| Compound | Symmetry | Case | Functional | Result |
|---|---|---|---|---|
| MgV2O2F6 | P1 | - | hybrid DFT (HSE06) | theoretical minimum direct band gap 2.87 eV |
| Ag2GaLaS4 | No. 82 | - | DFT (r2SCAN) | formation enthalpy -1.02 eV per atom |
| COZr6 | No. 155 | - | DFT (r2SCAN) | imaginary part of the interband dielectric function at 0.5 eV 56; imaginary part of the interband dielectric function at 0.75 eV 46; imaginary part of the interband dielectric function at 1 eV 33; imaginary part of the interband dielectric function at 1.25 eV 29; imaginary part of the interband dielectric function at 1.5 eV 25; imaginary part of the interband dielectric function at 2 eV 20 |
| AlIn2N5Sc2 | No. 160 | - | PET-OMat-S (machine-learned potential) | frequency of the lowest Γ-point optical mode (negative values denote imaginary frequencies) 79.14 cm⁻¹ |
| Bi3CaSe6 | No. 11 | - | r²SCAN+rVV10 | mean Bader atomic volume of calcium 14.1 Å^3; mean Bader atomic volume of bismuth 23.7 Å^3; mean Bader atomic volume of selenium 33.1 Å^3 |
| BeCdTe2 | No. 33 | As-for-Te substitution (As_Te) | the study of a defect (r²SCAN+rVV10, against HSE06's band edges, with one trapped carrier's self-interaction removed) | defect formation energy (DFE) with E_F at the center of the band gap, under defect-favoring growth conditions -0.06 eV |
| O4SeTl | No. 155 | - | DFT (r2SCAN) | mean Bader atomic volume of thallium 23.4 Å^3; mean Bader atomic volume of selenium 8.5 Å^3; mean Bader atomic volume of oxygen 16.2 Å^3 |
| Ni6In2N | Fm-3m | - | DFT (r2SCAN) | formation enthalpy -0.11 eV per atom |